Computed values

orthorhombic PdSe2 was studied in r2SCAN+rVV10, where its unit cell volume (12 atoms) equals 239.0 Å³ and its volume per atom equals 19.92 Å³. Cs2Re2S5 (space group R-3c, No. 167) was studied in r2SCAN+rVV10, where its unit cell volume (hexagonal axes, 162 atoms) equals 4646 Å³ and its volume per atom equals 28.68 Å³. Within MACE-MPA-0 (machine-learned potential), NbW2CN2 (space group Amm2, No. 38) is found to have a unit cell volume of 123.4 Å³, a number of formula units Z of 2 and a volume per atom of 10.29 Å³. Within DFT (r2SCAN), Ca3Hf3Sn2C2 (space group P-4m2) is found to have a unit cell volume of 206.6 Å³ and a number of formula units Z of 1. BaSb (space group P-6m2, No. 187) was studied in DFT (r2SCAN), where its unit cell volume (Z = 2) equals 174.9 Å³. Hf2Al (space group P6_3/mmc, No. 194) was studied in DFT (PBEsol), where its unit cell volume equals 115.8 Å³, its number of formula units Z equals 2 and its volume per atom equals 19.30 Å³. Ba5As3 (space group C2/m, No. 12) was studied in r2SCAN+rVV10, where its unit cell volume (32 atoms) equals 1197 Å³. Cs2TeBrClF4 (space group P-1, No. 2) was studied in DFT (r2SCAN), where its unit cell volume (18 atoms) equals 513.9 Å³. TiHfZr7 (space group P-6m2, No. 187) was studied in AM05, where its unit cell volume (9 atoms) equals 193.9 Å³. Within DFT (r2SCAN), MgNiPt6 (space group P4/mmm) is found to have a unit cell volume of 117.9 Å³, a number of formula units Z of 1 and a volume per atom of 14.74 Å³. YAgB4S8 (space group C2) was studied in DFT (r2SCAN), where its unit cell volume equals 483.8 Å³ and its number of formula units Z equals 2. Cu5CdSi8O20(OH)4 (space group P-1) was studied in r2SCAN+U+rVV10, where its unit cell volume (Z = 1) equals 457.0 Å³. Within HSE03+SOC, LaTaSbO (space group P4/nmm, No. 129) is found to have a unit cell volume (Z = 2) of 171.0 Å³. Sn3Ge5 (space group I-42m, No. 121) was studied in DFT (r2SCAN), where its unit cell volume equals 435.5 Å³, its number of formula units Z equals 2 and its volume per atom equals 27.22 Å³. Within DFT (r2SCAN), Pb4Sn2S2Te3Se (space group Amm2, No. 38) is found to have a unit cell volume (24 atoms) of 755.3 Å³. ZnNiP (space group F-43m, No. 216) was studied in WC, where its unit cell volume equals 161.2 Å³ and its number of atoms in the cell equals 12. LuN (space group Fm-3m, No. 225) was studied in BLYP, where its unit cell volume equals 111.6 Å³ and its number of atoms in the cell equals 8. Within PET-OMat-S+D3(BJ) (machine-learned potential), InGaP2 (space group P3m1, No. 156) is found to have a unit cell volume of 182.8 Å³ and a number of formula units Z of 2. Within DFT (r2SCAN), Ag (space group Fm-3m) is found to have a unit cell volume (4 atoms) of 69.14 Å³. Within DFT (r2SCAN), ScSb(BO3)2 (space group R-3, No. 148) is found to have a unit cell volume (hexagonal axes) of 332.7 Å³ and a number of formula units Z of 3. HfZr3S8 (space group Pmmm, No. 47) was studied in DFT (r2SCAN), where its unit cell volume (12 atoms) equals 243.8 Å³ and its volume per atom equals 20.31 Å³. CdInPS (space group R3m, No. 160) was studied in DFT (r2SCAN), where its unit cell volume (hexagonal axes) equals 307.2 Å³ and its number of atoms in the cell equals 12. Within DFT (PBE), BaNiP (space group P2_13, No. 198) is found to have a unit cell volume (Z = 4) of 257.0 Å³. Within optB88-vdW, ZrS3 (space group P21/m) is found to have a unit cell volume of 169.3 Å³, a number of formula units Z of 2 and a volume per atom of 21.16 Å³. Within DFT (r2SCAN), K4ZnGa12Sb4P6 (space group I-43m, No. 217) is found to have a unit cell volume (Z = 2) of 1266 Å³. Within DFT (r2SCAN), Li2Hf2As3 (space group R-3m) is found to have a unit cell volume (hexagonal axes, Z = 3) of 390.4 Å³ and a volume per atom of 18.59 Å³. Co3Pd (space group P-6m2, No. 187) was studied in EAM (force field), where its unit cell volume equals 48.85 Å³ and its number of formula units Z equals 1. HfCuRhIn (space group F-43m) was studied in SG4, where its unit cell volume (16 atoms) equals 259.8 Å³. Within DFT (r2SCAN), Cs4Pb3P4S15 (space group P1, No. 1) is found to have a unit cell volume of 790.4 Å³ and a number of atoms in the cell of 26. Within DFT (PBEsol), CsIBr2 (space group P6_3/mmc, No. 194) is found to have a unit cell volume of 471.9 Å³, a number of formula units Z of 2 and a volume per atom of 58.99 Å³. ThOTe (space group P4/nmm, No. 129) was studied in PBE0 (remark: it relaxed far from the starting structure), where its unit cell volume (6 atoms) equals 146.0 Å³. Within DFT (PBEsol), CdO (space group R3m, No. 160) is found to have a unit cell volume (hexagonal axes) of 483.2 Å³ and a number of formula units Z of 15.